Simulation summary

r2SCAN run on CaAl5 (P6/mmm) (remark: metallic, and in good metals electrons carry most of the heat) finished: K/μ = 2.07, longitudinal sound velocity vL = 6.68 km s⁻¹, shear sound velocity = 3.62 km s⁻¹, Debye velocity = 4.04 km s⁻¹, ΘD = 446 K, lower limit of lattice thermal conductivity = 1.1 W/m-K
r2SCAN run on Pt8In2As (platinum indium arsenide) (P4/mmm) (remark: metallic, and in good metals electrons carry most of the heat) finished: K/μ = 3.17, longitudinal sound velocity vL = 4.19 km s⁻¹, shear sound velocity = 1.98 km s⁻¹, Debye velocity = 2.22 km s⁻¹, ΘD = 261 K, lower limit of lattice thermal conductivity = 0.70 W/m-K
r2SCAN run on GdNiAl4Ge2 (R-3m) (remark: metallic, and in good metals electrons carry most of the heat) finished: K/μ = 1.45, longitudinal sound velocity vL = 5.86 km s⁻¹, shear sound velocity = 3.51 km s⁻¹, Debye velocity = 3.88 km s⁻¹, ΘD = 436 K, lower limit of lattice thermal conductivity = 1.0 W/m-K
r²SCAN+rVV10 run on RbAl(NH2)4 (P4/n) finished: K/μ = 1.50, longitudinal sound velocity vL = 4.09 km s⁻¹, shear sound velocity = 2.43 km s⁻¹, Debye velocity = 2.69 km s⁻¹, ΘD = 378 K, lower limit of lattice thermal conductivity = 1.1 W/m-K
r2SCAN run on intermetallic Sc3Au2In2 (Cmmm) (remark: metallic, and in good metals electrons carry most of the heat) finished: K/μ = 2.30, longitudinal sound velocity vL = 3.95 km s⁻¹, shear sound velocity = 2.07 km s⁻¹, Debye velocity = 2.32 km s⁻¹, ΘD = 250 K, lower limit of lattice thermal conductivity = 0.59 W/m-K
r2SCAN run on intermetallic Sc4IrPt2Zn (R-3m) (remark: metallic, and in good metals electrons carry most of the heat) finished: K/μ = 2.44, longitudinal sound velocity vL = 4.63 km s⁻¹, shear sound velocity = 2.38 km s⁻¹, Debye velocity = 2.67 km s⁻¹, ΘD = 306 K, lower limit of lattice thermal conductivity = 0.77 W/m-K
r²SCAN+rVV10 run on Cu5Sn2Te7 (copper tin telluride) (C2) (remark: metallic, and in good metals electrons carry most of the heat) finished: K/μ = 2.71, longitudinal sound velocity vL = 3.69 km s⁻¹, shear sound velocity = 1.84 km s⁻¹, Debye velocity = 2.06 km s⁻¹, ΘD = 203 K, lower limit of lattice thermal conductivity = 0.45 W/m-K
r²SCAN+rVV10 run on Ba2Mn2Sb2O (P6_3/mmc) finished: K/μ = 1.63, longitudinal sound velocity vL = 3.99 km s⁻¹, shear sound velocity = 2.32 km s⁻¹, Debye velocity = 2.57 km s⁻¹, ΘD = 255 K, lower limit of lattice thermal conductivity = 0.53 W/m-K
r²SCAN+U+rVV10 run on Cs3CoCl5 (I4/mcm) finished: K/μ = 1.75, longitudinal sound velocity vL = 2.87 km s⁻¹, shear sound velocity = 1.64 km s⁻¹, Debye velocity = 1.82 km s⁻¹, ΘD = 168 K, lower limit of lattice thermal conductivity = 0.33 W/m-K
r2SCAN run on LaFeCN (P4/nmm) (remark: metallic, and in good metals electrons carry most of the heat) finished: K/μ = 2.02, longitudinal sound velocity vL = 6.13 km s⁻¹, shear sound velocity = 3.35 km s⁻¹, Debye velocity = 3.73 km s⁻¹, ΘD = 477 K, lower limit of lattice thermal conductivity = 1.3 W/m-K
r2SCAN run on intermetallic Ru2Rh (Cmcm) (remark: metallic, and in good metals electrons carry most of the heat) finished: K/μ = 1.92, longitudinal sound velocity vL = 6.59 km s⁻¹, shear sound velocity = 3.66 km s⁻¹, Debye velocity = 4.07 km s⁻¹, ΘD = 508 K, lower limit of lattice thermal conductivity = 1.4 W/m-K
r2SCAN run on intermetallic Y3CoPd (P2_1/m) (remark: metallic, and in good metals electrons carry most of the heat) finished: K/μ = 2.98, longitudinal sound velocity vL = 3.76 km s⁻¹, shear sound velocity = 1.81 km s⁻¹, Debye velocity = 2.04 km s⁻¹, ΘD = 210 K, lower limit of lattice thermal conductivity = 0.49 W/m-K